DFT results

Formula; Space group; Theory; Energy above the ground-state hull [meV/atom]; Crystal binding energy relative to isolated atoms [eV per atom]; Volumetric mass density [g/cm3]
Rb2AgYF6; P21/c; DFT-r2SCAN; 39; 4.57; 4.32
GdRhCl₆; C2; r²SCAN+rVV10; 60; 4.00; 3.86